Computed values

In2Ga5P3As4 [R3m] by PET-OMAD-S (machine-learned potential) => cell volume V (hexagonal axes) 970.2 Å³, number of atoms in the cell 42
rhombohedral Br$_2$NaO$_8$Rb [R3m] by PBE+D3(BJ) => unit cell volume (hexagonal axes) 765.8 Å³, number of formula units Z 3
orthorhombic AgGaIn [Ima2] by r²SCAN => volume of the conventional unit cell 242.7 Å³, number of atoms in the cell 12
monoclinic As$_8$Pb$_3$SiZn$_4$ [C2] by PBEsol => volume of the unit cell (32 atoms) 798.5 Å³, volume per atom 24.95 Å³
NiAs-type BaO by PBEsol => unit cell volume (Z = 2) 80.89 Å³, volume per atom 20.22 Å³
Cs2Li2TiSe4 [C222] by r²SCAN => unit cell volume 554.8 Å³, number of formula units Z 2
tetragonal NbTa$_2$W$_5$ [I4/mmm] by HSE06 => conventional cell volume (Z = 2) 263.1 Å³, volume per atom 16.44 Å³
cubic BaPd [Fm$\bar{3}$m] by r²SCAN => cell volume 266.8 Å³, number of atoms in the cell 8, volume per atom 33.35 Å³
orthorhombic CoW [Pmma] by vdW-DF3-opt1 => unit cell volume (Z = 2) 51.00 Å³
Cs2InCl5 [I4mm] by PBEsol => unit cell volume 563.7 Å³, number of formula units Z 2
tetragonal MoPd$_2$ [I4/mmm] by r²SCAN => volume of the unit cell 89.97 Å³, number of atoms in the cell 6
rock-salt FRb [Fm$\bar{3}$m] by PBE0 => volume of the conventional unit cell 183.8 Å³, number of formula units Z 4
cubic inverse perovskite Ca$_3$OSi by PBEsol => cell volume (Z = 1) 101.5 Å³
monoclinic GeSi [Cc] by Tersoff (force field) => cell volume 680.7 Å³, number of formula units Z 16
SnTa2O6 [C2/c] by r²SCAN => unit cell volume (36 atoms) 466.9 Å³
tetragonal Al$_4$NiRhRu$_2$ [P4mm] by PET-OMat-S (machine-learned potential) => volume of the conventional unit cell 105.6 Å³, number of atoms in the cell 8
trigonal CHf$_6$N$_2$ [P$\bar{3}$1m] by PBEsol => unit cell volume 139.0 Å³, number of formula units Z 1
MgNiGa [P-62m] by r²SCAN => unit cell volume (9 atoms) 129.1 Å³, volume per atom 14.35 Å³
SmPd2Al3 [P6/mmm] by OFR2 => unit cell volume 105.2 Å³, number of formula units Z 1
cubic N$_8$Si$_5$Sn [F$\bar{4}$3m] by PBEsol => unit cell volume 508.3 Å³, number of formula units Z 4, volume per atom 9.076 Å³
Li2Ce2O2TeSe [P4mm] by r²SCAN => cell volume (8 atoms) 158.7 Å³
tetragonal HfMgSc$_2$ [P4/mmm] by MACE-MPA-0 (machine-learned potential) => unit cell volume (Z = 1) 92.76 Å³
B2 CuPd by PET-OMAD-S (machine-learned potential) => volume of the conventional unit cell (2 atoms) 25.97 Å³
tetragonal LaNi$_2$Sn$_2$ [P4/nmm] by r²SCAN => cell volume V 203.1 Å³, number of atoms in the cell 10